First-principles data

compound & symmetry & case & functional & phonon frequency below which 50% of the heat is carried for a grain size of 100 nm [1/cm] & phonon frequency below which 90% of the heat is carried for a grain size of 100 nm [1/cm] \\
\hline
WO(P$_2$O$_7$) & C2/m & temperature: 300 K & r²SCAN+rVV10 & 80 & 406 \\